DFT results

According to r2SCAN+rVV10, harmonic, ordered Cu2CdSn0.875Si0.125Te4 in I-42m has a zero-point energy by r2SCAN of 22.0 meV per atom and a vibrational entropy at 298 K by r2SCAN of 346.4 J/(mol K).

According to PBEsol+DMFT, TaNb3Se2 in P4mm has an electronic heat capacity coefficient γ of 9.438 mJ/(mol K²).

According to DFT-r2SCAN, KCN7 in P21/c has a vibrational entropy (50 K) of 29.7 J/(mol K), a vibrational entropy (100 K) of 72.9 J/(mol K), a vibrational entropy (200 K) of 135.9 J/(mol K), a vibrational entropy (298 K) of 182.7 J/(mol K), a vibrational entropy (600 K) of 288.0 J/(mol K) and a vibrational entropy (1000 K) of 385.2 J/(mol K).

At the r2SCAN+rVV10 level, Bi2SnAu in P4/nmm shows an energy above hull of 104 meV/atom, a cohesive energy of 3.06 eV/atom, a states at Fermi level of 0.45 per eV per atom, an unenhanced Sommerfeld coefficient of 4.24 mJ/(mol K²), a density of 10.67 g/cm³ and a formation energy with spin-orbit coupling of 0.037 eV/atom.

At the r2SCAN+rVV10 level, ordered Sc2Te2.5Se0.5 in C2/m shows an energy above hull of 90 meV/atom, a cohesive energy of 4.65 eV/atom, a states at Fermi level of 0.17 per eV per atom, an unenhanced Sommerfeld coefficient of 2.00 mJ/(mol K²), a density of 5.23 g/cm³ and a formation energy with spin-orbit coupling of -1.436 eV/atom.

At the PBEsol+DMFT level, Ta8MnFeP2 in P422 (1 + 1 superlattice) shows an electronic heat capacity coefficient γ of 43.12 mJ/(mol K²).

At the PBEsol+DMFT level, Zr2CrRh in Cmmm shows an electronic heat capacity coefficient γ of 17.008 mJ/(mol K²).

According to DFT-r2SCAN, NiMgLa2Ca in P4/mmm has an energy above hull of 99 meV/atom, a cohesive energy of 3.34 eV/atom, a states at Fermi level of 1.06 per eV per atom, an unenhanced Sommerfeld coefficient of 12.55 mJ/(mol K²) and a density of 4.24 g/cm³.

According to DFT-r2SCAN, Zn-substituted Cu3Sn (1 of 10 Sn sites) has a volume change on forming from the elements of -8.74 %, a heat of formation of -0.00517 eV/atom and an energy above competing phases of 0.024 eV/atom.

At the PBEsol+DMFT level, a sheet of PtV2Se6 in C2/m (1 layer) shows an electronic heat capacity coefficient γ of 43.326 mJ/(mol K²).

At the DFT-r2SCAN level, Sc5Mo in Cm shows an energy above hull of 116 meV/atom, a cohesive energy of 4.18 eV/atom, a states at Fermi level of 0.70 per eV per atom, an unenhanced Sommerfeld coefficient of 9.84 mJ/(mol K²) and a density of 3.88 g/cm³.

According to DFT-r2SCAN, Zn2Au5Sr4 in P2/m has an energy above hull of 58 meV/atom, a cohesive energy of 3.13 eV/atom, a states at Fermi level of 0.43 per eV per atom, an unenhanced Sommerfeld coefficient of 11.1 mJ/(mol K²), a density of 8.46 g/cm³ and a formation energy with spin-orbit coupling of -0.650 eV/atom.

At the DFT-r2SCAN level, AlFeNb in Imma shows an energy above hull of 0.0 meV/atom, a cohesive energy of 5.21 eV/atom, a states at Fermi level of 0.61 per eV per atom, an unenhanced Sommerfeld coefficient of 4.32 mJ/(mol K²) and a density of 6.69 g/cm³.

According to PBEsol+DMFT, GaNb in I4_1/amd has an electronic heat capacity coefficient γ of 1.318 mJ/(mol K²).

According to DFT-r2SCAN, SnIn4La15 in P4/mmm has an energy above hull of 4 meV/atom, a cohesive energy of 4.01 eV/atom, a states at Fermi level of 1.28 per eV per atom, an unenhanced Sommerfeld coefficient of 60.4 mJ/(mol K²) and a density of 6.77 g/cm³.

According to PET-OMAD-S (machine-learned potential), ordered Mg0.5Hg0.5S in Cm has a lowest optical phonon at the zone centre (negative if imaginary) of 46.80 cm⁻¹, a mean linear thermal expansion coefficient at 300 K of 16.84 10⁻⁶/K, a mean Grüneisen parameter at 300 K of 1.380, a heat capacity at constant pressure at 300 K of 46.72 J/(mol K) and an entropy at 298.15 K of 70.24 J/(mol K).